Simulation summary

[PBEsol, with HSE06's band energies] Na2NbO4Rb (I-42m): acoustic-mode share of the resistance to electron transport, to the nearest 5 percent = 15 %, τm (electrons) = 8 fs, μn from full matrix elements, maximum over axes = 23 cm² V⁻¹ s⁻¹, thermopower magnitude at an electron density of 10¹⁸ cm⁻³ from the same model = 410 μV/K, electron density-of-states effective mass (HSE06) = 0.64 m_0, electron mobility perpendicular to the c axis in a tetragonal, trigonal or hexagonal crystal = 23 cm² V⁻¹ s⁻¹
[PBEsol, with HSE06's band energies] AlCuMg2Se4 (I-42m): acoustic-mode share of the resistance to electron transport, to the nearest 5 percent = 10 %, τm (electrons) = 60 fs, μn from full matrix elements, maximum over axes = 570 cm² V⁻¹ s⁻¹, thermopower magnitude at an electron density of 10¹⁸ cm⁻³ from the same model = 240 μV/K, electron density-of-states effective mass (HSE06) = 0.19 m_0, electron mobility perpendicular to the c axis in a tetragonal, trigonal or hexagonal crystal = 530 cm² V⁻¹ s⁻¹